Task: estimate the PBEsol result for Sr2CaMgO4 (space group I-4m2, No. 119).
Answer: mean electronic relative permittivity 3.845, long-wavelength refractive index (mean over directions) 1.961 and birefringence (extraordinary less ordinary index) -0.021

Q: What does PBEsol give for MgSiPAs (space group I2_12_12_1, No. 24) (remark: doubtful)?
A: The mean electronic relative permittivity is 9.560 and the long-wavelength refractive index (mean over directions) is 3.092.

Q: What does PBEsol give for Mg2ZnCdSe4 (space group Cm, No. 8) ((010)-plane biaxial strain: +3%, cell clamped out of plane) (remark: doubtful)?
A: The mean electronic relative permittivity is 6.059 and the long-wavelength refractive index (mean over directions) is 2.462.

Task: estimate the r²SCAN+D3(BJ) result for MgZn4SeTe4 (space group Imm2, No. 44).
Answer: mean electronic relative permittivity 6.955 and long-wavelength refractive index (mean over directions) 2.637

Task: estimate the r²SCAN+D3(BJ)-ATM result for AgHgPTe4 (space group Pc) (remark: doubtful).
Answer: mean electronic relative permittivity 13.31 and long-wavelength refractive index (mean over directions) 3.648

Task: estimate the LDA result for Hg3Al3S3IBr2 (space group P31m, No. 157) (remark: doubtful).
Answer: mean electronic relative permittivity 8.005 and long-wavelength refractive index (mean over directions) 2.829

Task: estimate the LDA result for CaMgSeS (space group Amm2, No. 38).
Answer: mean electronic relative permittivity 5.472 and long-wavelength refractive index (mean over directions) 2.339

Task: estimate the PBEsol result for Zr2Rh2AsP (space group P-4m2).
Answer: mean electronic relative permittivity 16.36 and long-wavelength refractive index (mean over directions) 4.044

Task: estimate the PBEsol result for Ag2SOH2 (space group Pmn2_1, No. 31) (remark: doubtful).
Answer: mean electronic relative permittivity 6.330 and long-wavelength refractive index (mean over directions) 2.516

Q: What does r2SCAN give for strontium hafnium oxide (space group C2/m, No. 12)?
A: The mean electronic relative permittivity is 3.643 and the long-wavelength refractive index (mean over directions) is 1.909.

Q: What does PBEsol give for Rb2SeCl4IBr (space group I4mm) (+2.4% biaxial strain in the (110) plane)?
A: The mean electronic relative permittivity is 4.097 and the long-wavelength refractive index (mean over directions) is 2.024.

Task: estimate the PBEsol result for YMoN3 (space group Ama2, No. 40) (+1.5% (010) biaxial strain) (remark: doubtful).
Answer: mean electronic relative permittivity 8.514 and long-wavelength refractive index (mean over directions) 2.918

Task: estimate the PBEsol result for LaInSe3 (space group Pnma) (on the lattice of LaLuSe3) (remark: doubtful).
Answer: mean electronic relative permittivity 11.08 and long-wavelength refractive index (mean over directions) 3.329

Task: estimate the EV93 result for Na2Se (space group Fdd2).
Answer: mean electronic relative permittivity 3.859 and long-wavelength refractive index (mean over directions) 1.964

Task: estimate the PBEsol result for Rb2Sn2O3 (space group R-3m, No. 166) ([1-100], [0001] shear strain component = +2.4%) (remark: doubtful).
Answer: mean electronic relative permittivity 5.252 and long-wavelength refractive index (mean over directions) 2.292

Task: estimate the AM05 result for BaAgPO4 (space group I-4, No. 82).
Answer: mean electronic relative permittivity 2.844, long-wavelength refractive index (mean over directions) 1.686 and birefringence (extraordinary less ordinary index) -0.033

Task: estimate the LDA result for BaGeF4 (space group Amm2, No. 38).
Answer: mean electronic relative permittivity 2.646 and long-wavelength refractive index (mean over directions) 1.627

Q: What does r²SCAN+D4 give for K3AlP2 (space group Ibam, No. 72) (+2.4% (001) biaxial strain) (remark: doubtful)?
A: The mean electronic relative permittivity is 5.274 and the long-wavelength refractive index (mean over directions) is 2.297.